DFT results

Q: What does r2SCAN+rVV10 shifted to the HSE06 gap give for ReO3F in P2/c?
A: The direct absorption onset at α = 1 μm⁻¹ is 4.59 eV, the calculated absorption threshold measured from the band-gap energy is 0.06 eV, the direct absorption onset at α = 10 μm⁻¹ is 4.67 eV, the α at 589 nm (direct transitions only) is 0.00 per μm and the maximum theoretical PV efficiency for a 0.5-micrometer-thick absorber (direct absorption only) is 0.0 %.

Task: estimate the r2SCAN shifted to the HSE06 gap result for NaAcF4 in P4/mmm.
Answer: direct absorption onset at α = 1 μm⁻¹ 8.76 eV, calculated absorption threshold measured from the band-gap energy 0.34 eV, direct absorption onset at α = 10 μm⁻¹ 9.41 eV, α at 589 nm (direct transitions only) 0.00 per μm and maximum theoretical PV efficiency for a 0.5-micrometer-thick absorber (direct absorption only) 0.0 %

Q: What does r2SCAN shifted to the HSE06 gap give for ZnAu2O4 in I41/a?
A: The direct absorption onset at α = 1 μm⁻¹ is 3.02 eV, the calculated absorption threshold measured from the band-gap energy is 0.20 eV, the direct absorption onset at α = 10 μm⁻¹ is 3.13 eV, the α at 589 nm (direct transitions only) is 0.00 per μm and the maximum theoretical PV efficiency for a 0.5-micrometer-thick absorber (direct absorption only) is 4.7 %.

Task: estimate the r2SCAN shifted to the HSE06 gap result for K2B12F12·4H2O in P-1.
Answer: direct absorption onset at α = 1 μm⁻¹ 7.86 eV, calculated absorption threshold measured from the band-gap energy 3.80 eV, direct absorption onset at α = 10 μm⁻¹ 8.24 eV, α at 589 nm (direct transitions only) 0.00 per μm and maximum theoretical PV efficiency for a 0.5-micrometer-thick absorber (direct absorption only) 0.0 %